Task: estimate the r2SCAN result for Ca₂Co₂RhIr₂B₄ [Fmmm].
Answer: ⟨ε_2^inter⟩ (800–2500 nm) 25